Simulation summary

Calculations on Au3In2 (Fddd) with r²SCAN-L yield a conventional cell volume (40 atoms) of 877.5 Å³.
Calculations on Ti₅MoCu₂ intermetallic (I4/mmm) with MACE-MPA-0 (machine-learned potential) yield a unit cell volume of 249.3 Å³, a number of atoms in the cell of 16 and a volume per atom of 15.58 Å³.
Calculations on RbAgSe (rubidium silver selenide) (P6₃/mmc) with r²SCAN yield a conventional cell volume (Z = 2) of 178.3 Å³.
With r²SCAN+rVV10, we obtain for Al3Si4Sb3 (R-3m) a unit cell volume (hexagonal axes) of 720.3 Å³, a number of atoms in the cell of 30 and a volume per atom of 24.01 Å³.
With r²SCAN, we obtain for MgHgTe2 (I-42d) a volume of the unit cell of 553.3 Å³ and a number of atoms in the cell of 16.
Calculations on skutterudite FeSb₃ with r²SCAN yield a unit cell volume of 778.6 Å³ and a number of formula units Z of 8.
With PW91, we obtain for chalcopyrite AgGaTe₂ a cell volume (16 atoms) of 505.7 Å³.
Calculations on Be3N2 (P63/mmc) with HSE yield a unit cell volume (10 atoms) of 67.28 Å³.
With rev-vdW-DF2, we obtain for Ge₄SnS₃Te₂ (R3m) a cell volume V (hexagonal axes) of 722.3 Å³, a number of formula units Z of 3 and a volume per atom of 24.08 Å³.
Calculations on PbZn₃Hg₂S₅Se (Cm) with LDA yield a unit-cell volume (24 atoms) of 539.9 Å³ and a volume per atom of 22.50 Å³.
With r²SCAN, we obtain for Cr4Sn (I4/m) a unit cell volume of 129.9 Å³ and a number of formula units Z of 2.
With r²SCAN, we obtain for MgCdY6Al4 (P4/mmm) a unit cell volume of 293.8 Å³ and a number of formula units Z of 1.